DFT results

Formula; Symmetry; Method; Result
Cu6RhNi; P4/mmm; r2SCAN meta-GGA; "modulus of rigidity 49.5 GPa; modulus of elasticity in tension 136 GPa; Poisson's ratio 0.38; D_calc 9.68 g cm⁻³; inverse volume compressibility 183 GPa; universal anisotropy index A^U 3.7"
GaAg3Ba; Fmm2; r2SCAN meta-GGA; "modulus of rigidity 10.6 GPa; modulus of elasticity in tension 29.8 GPa; Poisson's ratio 0.41; D_calc 7.31 g cm⁻³; inverse volume compressibility 55.3 GPa; universal anisotropy index A^U 26"
Ag2Ca3Sr4; C2/m; r2SCAN meta-GGA; "modulus of rigidity 7.0 GPa; modulus of elasticity in tension 18.5 GPa; Poisson's ratio 0.33; D_calc 3.05 g cm⁻³; inverse volume compressibility 18.3 GPa; universal anisotropy index A^U 0.86"
NiLaBaS3; Cmcm; r2SCAN+rVV10; "modulus of rigidity 23.3 GPa; modulus of elasticity in tension 61.0 GPa; Poisson's ratio 0.31; D_calc 4.87 g cm⁻³; inverse volume compressibility 51.4 GPa; universal anisotropy index A^U 3.5"
ZnFeSnO4; P4122; r2SCAN+U; "modulus of rigidity 48.0 GPa; modulus of elasticity in tension 131 GPa; Poisson's ratio 0.36; D_calc 6.07 g cm⁻³; inverse volume compressibility 157 GPa; universal anisotropy index A^U 1.6"
Cs8Hf2Zr2Ti11GeO35Te; P1; r2SCAN meta-GGA; "modulus of rigidity 26 GPa; modulus of elasticity in tension 67 GPa"
NbCu2KSe4; Ama2; r2SCAN+rVV10; "modulus of rigidity 12.5 GPa; modulus of elasticity in tension 32.5 GPa; Poisson's ratio 0.30; D_calc 4.72 g cm⁻³; inverse volume compressibility 26.3 GPa; universal anisotropy index A^U 1.2"
AgF3; P21/c; r2SCAN meta-GGA; "modulus of rigidity 11 GPa; modulus of elasticity in tension 29 GPa"
Ti2MnO6; C2/m; r2SCAN+U; "modulus of rigidity 113 GPa; modulus of elasticity in tension 290 GPa"
Al4PdSc; Cmcm; r2SCAN meta-GGA; "modulus of rigidity 52.5 GPa; modulus of elasticity in tension 135 GPa; Poisson's ratio 0.28; D_calc 4.17 g cm⁻³; inverse volume compressibility 102 GPa; universal anisotropy index A^U 0.46"
FeNbSe2; P21/c; r2SCAN+rVV10; "modulus of rigidity 20.6 GPa; modulus of elasticity in tension 53.0 GPa; Poisson's ratio 0.29; D_calc 6.28 g cm⁻³; inverse volume compressibility 34.2 GPa; universal anisotropy index A^U 14"
RuSbTe; Pnma; r2SCAN meta-GGA; "modulus of rigidity 43 GPa; modulus of elasticity in tension 112 GPa"
RhMoTi3; Cmcm; r2SCAN meta-GGA; "modulus of rigidity 75 GPa; modulus of elasticity in tension 190 GPa"
Ag2Sr5O8; I4/mmm; r2SCAN meta-GGA; "modulus of rigidity 40 GPa; modulus of elasticity in tension 106 GPa"
La3CuAu2; Cmmm; r2SCAN meta-GGA; "modulus of rigidity 20.6 GPa; modulus of elasticity in tension 55.9 GPa; Poisson's ratio 0.36; D_calc 9.27 g cm⁻³; inverse volume compressibility 65.0 GPa; universal anisotropy index A^U 0.00"
ordered Sr0.5Ca0.5Cu2; Immm; r2SCAN meta-GGA; "modulus of rigidity 24.6 GPa; modulus of elasticity in tension 64.3 GPa; Poisson's ratio 0.31; D_calc 5.11 g cm⁻³; inverse volume compressibility 52.6 GPa; universal anisotropy index A^U 0.27"
C16H14O6Zn; P21; r2SCAN+rVV10; "modulus of rigidity 9.8 GPa; modulus of elasticity in tension 25.2 GPa; Poisson's ratio 0.29; D_calc 1.84 g cm⁻³; inverse volume compressibility 18.1 GPa; universal anisotropy index A^U 4.8"
Sn4Co; P4/mmm; r2SCAN meta-GGA; "modulus of rigidity 41.2 GPa; modulus of elasticity in tension 103 GPa; Poisson's ratio 0.25; D_calc 7.64 g cm⁻³; inverse volume compressibility 68.7 GPa; universal anisotropy index A^U 0.56"
FeGa2SeS3; P1; r2SCAN meta-GGA; "modulus of rigidity 26.5 GPa; modulus of elasticity in tension 66.8 GPa; Poisson's ratio 0.26; D_calc 4.00 g cm⁻³; inverse volume compressibility 46.1 GPa; universal anisotropy index A^U 1.1"
Sc5Ir6In; Immm; r2SCAN meta-GGA; "modulus of rigidity 86.3 GPa; modulus of elasticity in tension 224 GPa; Poisson's ratio 0.30; D_calc 12.5 g cm⁻³; inverse volume compressibility 184 GPa; universal anisotropy index A^U 0.12"
Ni3SnGe2; Immm; r2SCAN meta-GGA; "modulus of rigidity 71 GPa; modulus of elasticity in tension 183 GPa"
MgGaAl14; Amm2; r2SCAN meta-GGA; "modulus of rigidity 27.5 GPa; modulus of elasticity in tension 74.2 GPa; Poisson's ratio 0.35; D_calc 2.99 g cm⁻³; inverse volume compressibility 82.3 GPa; universal anisotropy index A^U 0.66"
Zr3GeAs2; Immm; r2SCAN meta-GGA; "modulus of rigidity 69.4 GPa; modulus of elasticity in tension 175 GPa; Poisson's ratio 0.26; D_calc 6.74 g cm⁻³; inverse volume compressibility 123 GPa; universal anisotropy index A^U 1.5"
Zn5I2O12; P312; r2SCAN meta-GGA; "modulus of rigidity 49 GPa; modulus of elasticity in tension 133 GPa"